We ran r²SCAN+rVV10 on CsY₈Zr₂Co₂Ni₆Bi₈Te₄ (Pm, no. 6) and found that its cell volume is 822.1 Å³ and its number of atoms in the cell is 31.
When ZrRh6Ga (P4/mmm) is calculated with r²SCAN, the cell volume (Z = 1) is 116.4 Å³.
When Nb₁₈VGa₁₁ (C2, no. 5) is calculated with GGA-PBEsol, the conventional cell volume is 987.6 Å³, the number of atoms in the cell is 60 and the volume per atom is 16.46 Å³.
When Ga5As5H5IBr4 (Pmn21) is calculated with r²SCAN+rVV10, the cell volume is 930.4 Å³ and the number of formula units Z is 2.
When LaFeAl₄ (Pmma, no. 51) is calculated with r²SCAN, the volume of the conventional unit cell is 218.7 Å³ and the number of atoms in the cell is 12.
When KLiTaNbO6 (R3) is calculated with GGA-PBE, the volume of the unit cell (hexagonal axes) is 387.3 Å³, the number of formula units Z is 3 and the volume per atom is 12.91 Å³.
We ran GGA-PBEsol on PbCl₂ (lead(II) chloride) (Fm-3m, no. 225) and found that its cell volume V is 331.8 Å³ and its number of atoms in the cell is 12.
When K₂AgNbS₄ (Fddd, no. 70) is calculated with r²SCAN+rVV10, the volume of the conventional unit cell is 1754 Å³ and the number of atoms in the cell is 64.